Simulation summary

Task: estimate the r2SCAN+rVV10 result for Zn(0001) on SrHfO3(001) (orthorhombic perovskite structure) (remark: this method failed a lab check: a work of adhesion's change between two substrates).
Answer: interfacial work of separation 0.85 J/m^2, work of adhesion (lesser of the work of separation and twice the metal surface energy) 0.85 J/m^2 and contact angle 62 °

Task: estimate the r2SCAN+rVV10 result for Pd$_{4}$Se(001) (P-42$_{1}$c)/BaTiF$_{6}$(10-10) (R-3m) (remark: this method failed a lab check: work of separation).
Answer: interfacial work of separation 0.451 J/m^2

Q: What does r2SCAN+rVV10 give for the Mo(110)/SrO(110) (rock salt structure) interface (remark: this method failed a lab check: a work of adhesion's change between two substrates)?
A: The interfacial work of separation is 1.78 J/m^2, the work of adhesion (lesser of the work of separation and twice the metal surface energy) is 1.78 J/m^2 and the contact angle is 118 °.

Q: What does r2SCAN+rVV10 give for Bi$_{2}$GeTe$_{4}$(0001) (R-3m)/InP(111)B (F-43m)?
A: The interfacial work of separation is 0.43 J/m^2 and the minimum atom–atom distance between film and substrate is 3.16 Å.